Computed values

formula & space group & theory & unit cell volume (Z = 1) [Å³] \\
\hline
trigonal AuPd$_{2}$In & P$\bar{3}$m1, No. 164 & GGA-PBE & 70.64 \\